DFT results

At the PET-OMAD-S (machine-learned potential) level, tetragonal Mg2SnSiN4 (I-4, No. 82) shows a conventional cell volume of 196.0 Å³ and a number of atoms in the cell of 16.
According to r²SCAN+U, rhombohedral EuCuO2 (R-3m, No. 166) has a conventional cell volume (hexagonal axes, Z = 3) of 196.0 Å³.